Simulation summary

At the DFT (r2SCAN) level, Ca11Mn2N10 (Cm, #8) shows a bulk modulus of 61 GPa.
According to DFT (r2SCAN), aluminum titanate (Al2TiO5) (P-1, #2) has a bulk modulus of 228 GPa.
At the DFT (r2SCAN) level, Y3InO6 (Ia-3, #206) shows a bulk modulus of 151 GPa.
According to r2SCAN+rVV10, PdTe2Se2 (C2/m, #12) has a bulk modulus of 36 GPa.